{"formula": "Co-Ni-Pd compound CoNi6Pd", "sg": "Fm-3m", "xc": "DFT-r2SCAN", "unit-cell volume [Å³]": 361.0, "number of formula units Z": 4}
{"formula": "zinc-blende InSb", "sg": "F-43m", "xc": "PET-OMAD-S (machine-learned potential)", "unit-cell volume (Z = 4) [Å³]": 276.8}
{"formula": "YRhF6 (yttrium rhodium fluoride)", "sg": "R-3", "xc": "rev-vdW-DF2", "remark": "doubtful: it relaxed to a cell whose proportions differ from the given one's by over 8%", "unit-cell volume (hexagonal axes, 24 atoms) [Å³]": 335.9, "volume per atom [Å³]": 13.99}
{"formula": "InGaSc2Al2N6", "sg": "Cm", "xc": "PET-OMat-S (machine-learned potential)", "unit-cell volume (24 atoms) [Å³]": 310.8}
{"formula": "YRhAl2", "sg": "Cmcm", "xc": "DFT-r2SCAN", "unit-cell volume [Å³]": 301.4, "number of atoms in the cell": 16, "volume per atom [Å³]": 18.84}
{"formula": "Zn3SnO (zinc tin oxide)", "sg": "Pm-3m", "xc": "DFT-PBEsol", "unit-cell volume [Å³]": 77.37, "number of formula units Z": 1, "volume per atom [Å³]": 15.47}
{"formula": "RbKPuBr6", "sg": "P-31c", "xc": "r2SCAN+rVV10", "unit-cell volume [Å³]": 716.6, "number of formula units Z": 2}
{"formula": "Sr-Ir-Cu-Zn compound SrIrCuZn", "sg": "R3m", "xc": "PET-MAD-S 1.6 (machine-learned potential)", "unit-cell volume (hexagonal axes) [Å³]": 254.0, "number of formula units Z": 3}
{"formula": "Sn3STe2", "sg": "Cm", "xc": "r2SCAN+rVV10", "unit-cell volume (Z = 2) [Å³]": 354.2}
{"formula": "Ti2CAs", "sg": "P63/mmc", "xc": "HISS", "unit-cell volume (Z = 2) [Å³]": 103.0}
{"formula": "Mn-Fe-Co compound MnFe2Co", "sg": "P4mm", "xc": "PET-OMat-S (machine-learned potential)", "unit-cell volume (Z = 1) [Å³]": 45.53}
{"formula": "HfZr2TaN4 (hafnium zirconium tantalum nitride)", "sg": "P3m1", "xc": "N12", "unit-cell volume [Å³]": 89.40, "number of atoms in the cell": 8}
{"formula": "HfSiC2", "sg": "R3m", "xc": "DFT-r2SCAN", "unit-cell volume (hexagonal axes, Z = 12) [Å³]": 627.6}
{"formula": "Sr2MgH6 (strontium magnesium hydride)", "sg": "P-3m1", "xc": "DFT-HSE06", "unit-cell volume [Å³]": 108.4, "number of formula units Z": 1}
{"formula": "Hf-Ta-Rh-Zn compound Hf2TaRh3Zn6", "sg": "Cmm2", "xc": "PET-MAD-S 1.6 (machine-learned potential)", "unit-cell volume [Å³]": 369.0, "number of atoms in the cell": 24, "volume per atom [Å³]": 15.38}
{"formula": "Mn-Hg-Pb compound Mn4HgPb", "sg": "P-6m2", "xc": "DFT-PBEsol", "unit-cell volume (6 atoms) [Å³]": 97.74}
{"formula": "Mg2Cd2S3Te", "sg": "Cmmm", "xc": "DFT-r2SCAN", "unit-cell volume (16 atoms) [Å³]": 340.1, "volume per atom [Å³]": 21.25}
{"formula": "Y-Pt compound YPt5", "sg": "Cmmm", "xc": "DFT-r2SCAN", "unit-cell volume (12 atoms) [Å³]": 199.4}
{"formula": "LiTiO2 (lithium titanium oxide)", "sg": "I41/amd", "xc": "DFT-r2SCAN", "unit-cell volume (16 atoms) [Å³]": 137.9}
{"formula": "Ru-Ir-Co compound Ru3IrCo3", "sg": "R3m", "xc": "DFT-PBEsol", "unit-cell volume (hexagonal axes) [Å³]": 259.4, "number of formula units Z": 3, "volume per atom [Å³]": 12.35}
{"formula": "MnFeRu2", "sg": "P4/mmm", "xc": "DFT-r2SCAN", "unit-cell volume (Z = 1) [Å³]": 52.88}
{"formula": "Mn2GaAlGe2 (manganese gallium aluminum germanide)", "sg": "P4mm", "xc": "DFT-PBEsol", "unit-cell volume (6 atoms) [Å³]": 87.07, "volume per atom [Å³]": 14.51}
{"formula": "HfTi5N6 (hafnium titanium nitride)", "sg": "C2/m", "xc": "LAK", "unit-cell volume (Z = 2) [Å³]": 244.1}
{"formula": "CeGaSn2Cl8 (cerium gallium tin chloride)", "sg": "P-1", "xc": "r2SCAN+U", "unit-cell volume (Z = 1) [Å³]": 378.2}
{"formula": "ScZr5Ru8Bi2", "sg": "P4/mmm", "xc": "r2SCAN+rVV10", "unit-cell volume [Å³]": 273.4, "number of formula units Z": 1}
{"formula": "hexagonal P4O10", "sg": "R3c", "xc": "AM05", "unit-cell volume (hexagonal axes, 84 atoms) [Å³]": 1696}
{"formula": "PbBrI", "sg": "P3m1", "xc": "rev-vdW-DF2", "unit-cell volume [Å³]": 116.2, "number of formula units Z": 1, "volume per atom [Å³]": 38.72}
{"formula": "Ca2NiAl3O8 (calcium nickel aluminum oxide)", "sg": "P21", "xc": "PBE+U", "unit-cell volume [Å³]": 374.1, "number of atoms in the cell": 28, "volume per atom [Å³]": 13.36}
{"formula": "Ba2Ni2Al", "sg": "C2/c", "xc": "DFT-r2SCAN", "unit-cell volume (Z = 4) [Å³]": 523.2}
{"formula": "RuNiCuAl2", "sg": "I4mm", "xc": "PET-OMat-S (machine-learned potential)", "unit-cell volume (Z = 2) [Å³]": 127.3, "volume per atom [Å³]": 12.73}
{"formula": "Si5C7", "sg": "Amm2", "xc": "r2SCAN+rVV10", "unit-cell volume [Å³]": 319.4, "number of atoms in the cell": 24}
{"formula": "Sc3HfN4", "sg": "Cmmm", "xc": "DFT-r2SCAN", "unit-cell volume [Å³]": 182.4, "number of formula units Z": 2, "volume per atom [Å³]": 11.40}